First-principles data

Y2In (P63/mmc) / revTPSS / conventional cell volume: 166.1 Å³ / number of formula units Z: 2
TaWS3Te (P3m1) / rev-vdW-DF2 / conventional cell volume: 123.1 Å³ / number of formula units Z: 1 / volume per atom: 20.52 Å³